Simulation summary

crystal	symmetry	case	functional	result
defect chalcopyrite CdIn2Te4	-	at a temperature of 600 K	r2SCAN+rVV10	lattice thermal conductivity κ_L in the a direction 1.2 W/m·K; lattice thermal conductivity along the b axis 1.2 W/m·K; phonon thermal conductivity parallel to c 1.3 W/m·K
Li2NiO3	C2/m	at a temperature of 600 K	r2SCAN+U	lattice thermal conductivity 5.7 W/m·K; k_L (no isotope scattering) 5.7 W/m·K; lattice thermal conductivity κ_L for 100 nm grains 4.9 W/m·K; phonon thermal diffusivity D_ph 1.2 mm²/s; heat capacity at constant volume (C_v) 4.78 MJ/(m³ K); heat-capacity-weighted mean anharmonic linewidth relative to frequency (%) 5.9